compound  symmetry  functional  result
Al2CuMn  P4/mmm  DFT-r2SCAN  shear modulus 66 GPa
Zn2LaPN4  I-42m  DFT-r2SCAN  shear modulus 79.6 GPa; Young's modulus 206 GPa; Poisson ratio 0.29; density 6.20 g/cm³; hydrostatic bulk modulus 156 GPa; universal anisotropy index 1.2